The (001) surface of scheelite-type LuVO4 [I41/a] was studied in band alignment (HSE06, as a correction to r²SCAN+rVV10), where its limiting carrier injection barrier from rutile TiO2 (HSE06) equals 0.15 eV, its VBO relative to rutile TiO2 (HSE06, positive for a VBM below that of the rutile) equals 0.15 eV and its HSE06 electron injection barrier from rutile TiO2 at the most stable facet equals 0.64 eV.